Calculations on Sn6SiO8 (F-43m) with r²SCAN yield a bulk modulus of 43 GPa. Calculations on C17H13N (C2/c) with r²SCAN+rVV10 yield a mean electron effective mass of 3.00 electron masses. Calculations on triclinic C11H11BrN2O2S (P-1) with r²SCAN+rVV10 yield a bulk over shear modulus of 2.46, a longitudinal sound speed of 3.30 km/s, a transverse sound speed of 1.70 km/s, a mean sound speed of 1.90 km/s, a Debye temperature of 257 K and a minimum lattice thermal conductivity of 0.77 W/(m K). Calculations on interstitial H in rutile MgF2 (P42/mnm) (in the growth that favours it most) with r²SCAN with HSE06 band edges (remark: further charges may be stable) yield a formation energy with Fermi level in mid gap of 1.89 eV. Calculations on orthorhombic ordered SrS0.25Se0.75 (Cmmm) with PBEsol (remark: doubtful) yield a mean electron effective mass of 0.37 electron masses. Calculations on SrYMg2 (P4/mmm) with r²SCAN yield a resistivity times mean free path along worst axis of 24.0 ×10⁻¹⁶ Ω m². With r²SCAN, we obtain for orthorhombic Nb2PS (Pmm2) (partner: Al(001)) a work of adhesion to Al(001) by r2SCAN of 3.22 J/m². Calculations on triclinic C14H16F2N2O3 (P-1) with r²SCAN + SOC yield a valence spin splitting of 0.00 meV, a valence spin splitting coefficient α of 0.00 eV Å, a conduction spin splitting of 0.00 meV and a conduction spin splitting coefficient α of 0.00 eV Å. Calculations on Y4GaSnO (Cmcm) with r²SCAN yield a formation energy of -1.4 eV per atom. Calculations on tetragonal TaZn2In (P4/mmm) with r²SCAN yield an electrons per atom (filled shells, In 5p) of 2.8 and a band centre from the Fermi level (filled shells, In 5p) of -4.22 eV. With r²SCAN, we obtain for yttrium zirconium lanthanum oxynitride glass (Y0.36Zr0.35La0.29O1.001N0.45) (remark: a learned potential made the glass) a static dielectric constant of 23.711. With r²SCAN, we obtain for orthorhombic Ca2RhPdSn4 (Amm2) a plasma frequency of 4.52 eV, a rms Fermi velocity of 6.94 ×10⁵ m/s, a resistivity times mean free path of 17.3 ×10⁻¹⁶ Ω m², a lowest plasma frequency of 4.06 eV, a highest plasma frequency of 4.89 eV and a resistivity times mean free path along best axis of 14.4 ×10⁻¹⁶ Ω m².